With r2SCAN meta-GGA, we obtain for tetragonal Y2Ru in I4/mcm a mean interband ε2 from 800 to 2500 nm of 33.

Calculations on Ti6PtC4 in Cmcm with r2SCAN meta-GGA yield a mean interband ε2 from 800 to 2500 nm of 39.

With r2SCAN meta-GGA, we obtain for trigonal Zr3TiSb2P2 in P3m1 a mean interband ε2 from 800 to 2500 nm of 34.

With r2SCAN meta-GGA, we obtain for monoclinic La4Ir3 in C2/m a mean interband ε2 from 800 to 2500 nm of 23.

With r2SCAN meta-GGA, we obtain for tetragonal Ba2Ga5Ge3 in P-4m2 a mean interband ε2 from 800 to 2500 nm of 33.

Calculations on orthorhombic Nb2PdSn in Immm with r2SCAN meta-GGA yield a mean interband ε2 from 800 to 2500 nm of 31.

Calculations on orthorhombic Ti4Mo2Si5 in Ibam with r2SCAN meta-GGA yield a mean interband ε2 from 800 to 2500 nm of 35.

Calculations on tetragonal Ca2NiAgN in P4/mmm with r2SCAN meta-GGA yield a mean interband ε2 from 800 to 2500 nm of 18.

With r2SCAN meta-GGA, we obtain for Hf2MoZn in P4/mmm a mean interband ε2 from 800 to 2500 nm of 27.

With r2SCAN meta-GGA, we obtain for orthorhombic Cu5AgAu6 in Immm a mean interband ε2 from 800 to 2500 nm of 8.4.

With r2SCAN meta-GGA, we obtain for monoclinic Ba2MgAl2 in C2/m a mean interband ε2 from 800 to 2500 nm of 26.

Calculations on hexagonal Y2Ir3Ge in P6_3/mmc with r2SCAN meta-GGA yield a mean interband ε2 from 800 to 2500 nm of 39.

Calculations on trigonal Sn4AsTe7 in P-3m1 with r²SCAN+rVV10 yield a mean interband ε2 from 800 to 2500 nm of 23.

With r2SCAN meta-GGA, we obtain for Y2MoC2 in P42/mnm a mean interband ε2 from 800 to 2500 nm of 23.

With r2SCAN meta-GGA, we obtain for tetragonal V2PtGe in P4/mmm a mean interband ε2 from 800 to 2500 nm of 34.

With r2SCAN meta-GGA, we obtain for trigonal HfTa3C2 in P-3m1 a mean interband ε2 from 800 to 2500 nm of 26.